DFT results

Formula & Symmetry & Functional & Resistivity times mean free path along worst axis [×10⁻¹⁶ Ω m²] \\
\hline
Mg3Rh3Sn & R-3m, No. 166 & r²SCAN & 38.8 \\